Formula; Space group; System; Method; Result
Hf4TaSe10; C2/m, #12; -; r2SCAN+rVV10; average DOS within approximately ±0.4 eV of the Fermi level 0.262 states/eV per atom
AuSnSb; P213; +2% biaxial strain in the (001) plane; DFT-r2SCAN; "average DOS within approximately ±0.4 eV of the Fermi level 0.406 states/eV per atom; E_strain 9.310 meV per atom; direction-averaged in-plane stress σip (positive for tension) 2.775 GPa"